DFT results

Q: What does r2SCAN meta-GGA give for Zr2PdCu2 (I4/mmm)?
A: The unit cell volume (10 atoms) is 164.7 Å³ and the volume per atom is 16.47 Å³.

Q: What does r2SCAN meta-GGA give for InGa2Bi3 (P2/m)?
A: The unit cell volume is 164.5 Å³ and the number of formula units Z is 1.